DFT results

r2SCAN, of the electrons alone run on YBr₃(ClO₂)₂ in P1̄ finished: birefringence = 1.019, refraction index = 2.133
r2SCAN, of the electrons alone, at long wavelengths run on NaOH·2H₂O in Cm finished: birefringence = 0.099, refraction index = 1.491 [measured: NaOH(H2O)2 (phase not stated): refractive index = 1.47 (at 589 nm, middle principal value)]
r2SCAN, of the electrons alone, at long wavelengths run on LiLuTe2 in R-3m finished: birefringence = 0.278, refraction index = 2.746
r2SCAN, of the electrons alone, at long wavelengths run on MgGaF₅ in C222₁ finished: birefringence = 0.020, refraction index = 1.461
r2SCAN, of the electrons alone run on NaTh₂N₃ in Immm finished: birefringence = 0.152, refraction index = 2.627
r2SCAN, of the electrons alone, at long wavelengths run on K₅AuP₂ in P6₃/mmc finished: birefringence = 0.550, refraction index = 2.291
HSE06, of the electrons alone, at long wavelengths run on RbTa(AsO4)2 in P-3m1 finished: birefringence = 0.075, refraction index = 1.637